Computed values

1. rhombohedral sodium hexafluoroantimonate(V) [R-3, No. 148]: r2SCAN+rVV10 magnetization M 0.0 μB/atom